First-principles data

Ca₂YbCu₂O₄Br₂ (I4/mmm); r2SCAN+U+rVV10; Bader partial charge averaged over Ca sites: 1.58 e; Bader partial charge averaged over Yb sites: 1.95 e; Bader partial charge averaged over Cu sites: 0.88 e; Bader partial charge averaged over O sites: -1.32 e; Bader partial charge averaged over Br sites: -0.79 e